Task: estimate the r2SCAN with HSE06 band edges result for In_Cd in Cu₂CdSiTe₂S₂ [Fmm2].
Answer: transition level ε(1+/0) measured from the VBM 0.75 eV, donor ionization energy (1+/0) 0.42 eV, acceptor ionization energy (0/1-) 0.87 eV and transition level ε(0/1-) measured down from the CBM 0.30 eV

Q: What does HSE give for interstitial Cu in amorphous Ga2O3 (mean over sites) (remark: this method failed its lab check; a learned potential made the glass; only 1 of 6 sites gave a value)?
A: The transition level ε(1+/0) measured from the VBM is 4.70 eV, the donor ionization energy (1+/0) is -1.02 eV, the acceptor ionization energy (0/1-) is 2.84 eV and the transition level ε(0/1-) measured down from the CBM is 0.83 eV.

Q: What does HSE give for F vacancy in Pb2(SO4)F2 [C2/c] (remark: further charges may be stable)?
A: The transition level ε(1+/1-) measured from the VBM is 3.39 eV and the transition level ε(1+/1-) measured down from the CBM is 1.66 eV.

Q: What does r2SCAN+rVV10 with HSE06 band edges give for Eu_Hg in MgHgCd₂S₄ [I-42m]?
A: The transition level ε(1+/0) measured from the VBM is 0.85 eV and the donor ionization energy (1+/0) is 1.37 eV.